Computed values

Crystal; Space group; Method; Result
CuAu-ordered copper aluminum sulfide; -; PET-OMAD-S (machine-learned potential); "cell volume 72.08 Å³; number of atoms in the cell 4"
MnMoO₄F₂; P1; r²SCAN+U; cell volume (Z = 1) 94.56 Å³
Fe2MoO6; Pbcn; r²SCAN+U; cell volume (36 atoms) 448.2 Å³
B1 thorium(IV) carbide; -; r²SCAN+rVV10; cell volume (Z = 4) 153.0 Å³
hafnium tin vanadium selenide (Hf₂SnV₂Se₁₀); P3̄m1; rVV10; "cell volume 364.1 Å³; number of atoms in the cell 15; volume per atom 24.28 Å³"
barium cadmium sulfide (BaCdS₂); Pnma; r²SCAN+rVV10; "cell volume 421.0 Å³; number of atoms in the cell 16"
gold indium tin antimonide (AuIn₂Sn₂Sb); R3̄m; rMS-RPBEl; "cell volume (hexagonal axes, 18 atoms) 460.3 Å³; volume per atom 25.57 Å³"
silver sodium nitride (AgNa₂N); P4/mmm; PBE+D3(BJ); "cell volume 92.44 Å³; number of atoms in the cell 4; volume per atom 23.11 Å³"